Simulation summary

tetragonal Cd8Al (space group I4/mmm)
functional: SevenNet-l3i5 (machine-learned potential)
cell volume: 399.2 Å³
number of formula units Z: 2

rhombohedral Na2LiNi3O8 (space group R-3m)
functional: r2SCAN+U
cell volume (hexagonal axes): 442.3 Å³
number of formula units Z: 3